[PET-OMat-S (machine-learned potential)] CoRuAcO₆ in P312, No. 149: volume of the unit cell = 120.5 Å³, number of formula units Z = 1